First-principles data

crystal, symmetry, theory, result
TlCO3, R-3, DFT-r2SCAN, mean Bader charge (Tl) 1.32 e; mean Bader charge (C) 2.35 e; mean Bader charge (O) -1.23 e
CoRhAg2Te8, C2/m, SevenNet-0 (machine-learned potential), volume 26.9 Å³/atom